{"compound": "Th2Sb2AsS", "space_group": "Pmma", "method": "r²SCAN+rVV10", "magnetic moment [μB/formula unit]": 0.00}
{"compound": "Li3Ni3SnGe", "space_group": "R3m", "method": "DFT-r2SCAN", "magnetic moment [μB/formula unit]": 0.00}
{"compound": "Sr2MnSeO6", "space_group": "I4/m", "method": "DFT-PBEsol", "remark": "not the ground state", "total magnetic moment per formula unit [μB]": 3.0}
{"compound": "Bi3AsTe6", "space_group": "R3m", "method": "optB86b-vdW", "total spin moment [μB per formula unit]": 0.00}
{"compound": "Ba6ZrO8", "space_group": "I4/mmm", "method": "DFT-r2SCAN", "magnetic moment [μB per formula unit]": 0.00}
{"compound": "Sc4GeS3", "space_group": "Pmmm", "method": "DFT-r2SCAN", "net moment [μB per formula unit]": 0.00}
{"compound": "YRhIr", "space_group": "Imma", "method": "DFT-r2SCAN", "magnetic moment [μB per formula unit]": 0.00}
{"compound": "Fe2Sb2O7", "space_group": "C2/m", "method": "DFT-HSE06", "remark": "not the ground state", "net moment [μB per formula unit]": 8.07}
{"compound": "Ba7BeSn12O32", "space_group": "Cm", "method": "r²SCANh", "net moment [μB per formula unit]": 0.00}
{"compound": "SbI2Cl", "space_group": "P2_1", "method": "r²SCAN+rVV10", "magnetic moment [μB per formula unit]": 0.00}
{"compound": "Cu2MnSnSSe3", "space_group": "Cm", "method": "r²SCAN+rVV10", "remark": "other calculations of this phase find no net moment", "net moment per formula unit [μB]": 4.99}
{"compound": "GaHf2O4", "space_group": "Cm", "method": "DFT-r2SCAN", "magnetic moment per formula unit [μB]": 0.00}
{"compound": "VSnS2Se2", "space_group": "P-3m1", "method": "DFT-PBEsol", "remark": "another spin order may be lower", "net moment [μB per formula unit]": 1.02}
{"compound": "rock salt UAs", "method": "rVV10", "remark": "another spin order may be lower", "total spin moment [μB/formula unit]": 2.57}
{"compound": "AuAsS", "space_group": "P2_1", "method": "r²SCAN+rVV10", "magnetic moment [μB per formula unit]": 0.00}
{"compound": "elpasolite K2NaCrF6", "method": "r²SCAN+U", "total magnetic moment per formula unit [μB]": 3.0}
{"compound": "Mn3CuO4", "space_group": "R-3m", "method": "SCAN", "remark": "another spin order may be lower", "magnetic moment [μB/formula unit]": 14.00}
{"compound": "GdAg2", "space_group": "I4/mmm", "method": "revPBE", "remark": "in its own antiferromagnetic order", "magnetic moment [μB per formula unit]": 0.00}
{"compound": "CaAl2Si2As2", "space_group": "R-3m", "method": "HSE06+D3", "net magnetic moment [μB per formula unit]": 0.00}
{"compound": "LuTe3", "space_group": "P21", "method": "r²SCAN+rVV10", "magnetic moment per formula unit [μB]": 0.00}
{"compound": "Bi2CuO4", "space_group": "P4/ncc", "method": "DFT-PBEsol", "remark": "not the ground state", "net moment per formula unit [μB]": 0.96}
{"compound": "NaCl-type GdBi", "method": "DFT-r2SCAN", "magnetic moment [μB per formula unit]": 0.00}
{"compound": "Ru3Ir2Co2", "space_group": "R-3m", "method": "DFT-r2SCAN", "remark": "another spin order may be lower", "net moment [μB per formula unit]": 3.97}
{"compound": "RbOs2O6", "space_group": "Fd-3m", "method": "vdW-DF2", "total magnetic moment [μB per formula unit]": 0.00}
{"compound": "Eu2Hf2O5S2", "space_group": "I4/mmm", "method": "DFT-r2SCAN", "remark": "the magnetic order is undecided", "magnetic moment [μB/formula unit]": 12.00}
{"compound": "Ti2PdCu2", "space_group": "P4/nmm", "method": "DFT-r2SCAN", "net moment [μB per formula unit]": 0.00}
{"compound": "ScSn2", "space_group": "P6_222", "method": "DFT-r2SCAN", "net magnetic moment [μB per formula unit]": 0.00}
{"compound": "Mn2CoGa", "space_group": "Imm2", "method": "DFT-r2SCAN", "magnetic moment [μB per formula unit]": 0.00}
{"compound": "FeNiB", "space_group": "Ima2", "method": "DFT-PBEsol", "net moment per formula unit [μB]": 2.18}
{"compound": "RhPt2CuNi4", "space_group": "I4/mmm", "method": "r²SCAN+rVV10", "remark": "another spin order may be lower", "total magnetic moment per formula unit [μB]": 4.60}
{"compound": "TaMn2B4", "space_group": "Immm", "method": "DFT-r2SCAN", "total spin moment per formula unit [μB]": 4.36}
{"compound": "BiPO4", "space_group": "I-42m", "method": "DFT-r2SCAN", "net magnetic moment per formula unit [μB]": 0.00}